{"compound": "orthorhombic SO2", "space_group": "Aea2", "method": "r2SCAN+rVV10", "unit cell volume [Å³]": 203.5, "number of formula units Z": 4, "volume per atom [Å³]": 16.96}
{"compound": "rhombohedral HfSiC2", "space_group": "R3m", "method": "DFT-PBEsol", "unit cell volume (hexagonal axes) [Å³]": 155.4, "number of formula units Z": 3, "volume per atom [Å³]": 12.95}
{"compound": "monoclinic GeIr2O6", "space_group": "P21/c", "method": "DFT-r2SCAN", "unit cell volume [Å³]": 734.4, "number of formula units Z": 8, "volume per atom [Å³]": 10.20}
{"compound": "rhombohedral Ca2N", "space_group": "R-3m", "method": "revPBE", "unit cell volume (hexagonal axes) [Å³]": 223.1, "number of formula units Z": 3}
{"compound": "TiNb3S6", "space_group": "P6322", "method": "DFT-r2SCAN", "unit cell volume (Z = 2) [Å³]": 364.4}
{"compound": "orthorhombic TiZr3N4", "space_group": "Pmmm", "method": "PET-OMAD-S (machine-learned potential)", "unit cell volume [Å³]": 89.77, "number of formula units Z": 1, "volume per atom [Å³]": 11.22}
{"compound": "monoclinic Ga6Al2PAs7", "space_group": "Cm", "method": "GFN1-xTB (tight binding)", "unit cell volume [Å³]": 742.3, "number of formula units Z": 2, "volume per atom [Å³]": 23.20}
{"compound": "monoclinic SnRb2Cl4", "space_group": "C2/m", "method": "WC", "unit cell volume (Z = 2) [Å³]": 439.1, "volume per atom [Å³]": 31.37}
{"compound": "K2TlRhCl8", "space_group": "P2/m", "method": "r2SCAN+rVV10", "unit cell volume (12 atoms) [Å³]": 327.7}
{"compound": "hexagonal In2PdIrMg4", "space_group": "P-6m2", "method": "r2SCAN+rVV10", "unit cell volume [Å³]": 154.8, "number of atoms in the cell": 8}
{"compound": "quartz (SiO2)", "space_group": "P3221", "method": "DFT-r2SCAN", "unit cell volume [Å³]": 113.6, "number of formula units Z": 3}
{"compound": "cubic PdNi4Nb", "space_group": "F-43m", "method": "DFT-r2SCAN", "unit cell volume (24 atoms) [Å³]": 291.4}
{"compound": "tetragonal AlLaCa2O", "space_group": "P4/mmm", "method": "DFT-HSE06", "unit cell volume [Å³]": 118.3, "number of atoms in the cell": 5}
{"compound": "D022 Al3Nb", "space_group": "I4/mmm", "method": "r2SCAN+rVV10", "unit cell volume (8 atoms) [Å³]": 125.2}
{"compound": "rhombohedral Au3Ag3O4", "space_group": "R-3m", "method": "PET-OMat-S (machine-learned potential)", "unit cell volume (hexagonal axes) [Å³]": 524.6, "number of formula units Z": 3}
{"compound": "monoclinic Au2Pd", "space_group": "C2/m", "method": "DFT-PBEsol", "unit cell volume [Å³]": 193.3, "number of formula units Z": 4}
{"compound": "tetragonal HgCd2BeTe4", "space_group": "I-42m", "method": "PBE0", "unit cell volume (16 atoms) [Å³]": 502.5}
{"compound": "TiAgAl2", "space_group": "P4/mmm", "method": "EAM (force field)", "remark": "doubtful: it relaxed to a cell whose proportions differ from the given one's by over 8%", "unit cell volume [Å³]": 69.04, "number of formula units Z": 1}
{"compound": "LuNbAl4", "space_group": "F-43m", "method": "r2SCANh", "unit cell volume [Å³]": 412.6, "number of atoms in the cell": 24, "volume per atom [Å³]": 17.19}
{"compound": "Eu3Rh4Al12", "space_group": "P63/mmc", "method": "DFT-r2SCAN", "unit cell volume [Å³]": 651.3, "number of atoms in the cell": 38}
{"compound": "orthorhombic PdLaCa2", "space_group": "Pnma", "method": "DFT-r2SCAN", "unit cell volume [Å³]": 516.0, "number of formula units Z": 4}
{"compound": "AlCu", "space_group": "R-3m", "method": "EAM (force field)", "remark": "doubtful: it relaxed to a cell whose proportions differ from the given one's by over 8%", "unit cell volume (hexagonal axes, 6 atoms) [Å³]": 86.50}
{"compound": "tetragonal Pt3Nb2", "space_group": "I4/mmm", "method": "DFT-r2SCAN", "unit cell volume (Z = 2) [Å³]": 165.7}
{"compound": "tetragonal Cd2TeS", "space_group": "P-4m2", "method": "DFT-PBE", "unit cell volume (4 atoms) [Å³]": 124.0}
{"compound": "rhombohedral Fe2O3", "space_group": "R-3", "method": "r2SCAN+U", "unit cell volume (hexagonal axes, 30 atoms) [Å³]": 319.8}
{"compound": "CaRuO4", "space_group": "Pbcn", "method": "DFT-r2SCAN", "unit cell volume [Å³]": 315.6, "number of formula units Z": 4}
{"compound": "rhombohedral LiK2Rb3As2", "space_group": "R-3m", "method": "DFT-HSE06", "unit cell volume (hexagonal axes) [Å³]": 832.2, "number of atoms in the cell": 24}
{"compound": "cubic TaAu3Te4", "space_group": "P-43m", "method": "DFT-r2SCAN", "unit cell volume [Å³]": 248.2, "number of atoms in the cell": 8}
{"compound": "orthorhombic PdNb2", "space_group": "Fmmm", "method": "DFT-r2SCAN", "unit cell volume (12 atoms) [Å³]": 201.2}
{"compound": "cubic Ta", "space_group": "Fm-3m", "method": "DFT-PBE", "unit cell volume (4 atoms) [Å³]": 75.38}
{"compound": "TiRh2", "space_group": "Cmmm", "method": "DFT-r2SCAN", "unit cell volume (12 atoms) [Å³]": 170.8}
{"compound": "Sc2VTe5", "space_group": "C2/c", "method": "r2SCAN+rVV10", "unit cell volume [Å³]": 913.0, "number of atoms in the cell": 32}